Calculated properties

Formula, Space group, System, Method, Result
CuRh2Sr, R3m, -, r2SCAN, bulk modulus B0 82 GPa
K2CdSnS4, I-42m, +0.5% biaxial strain in the (110) plane, SCAN0, computed min. direct gap 4.200 eV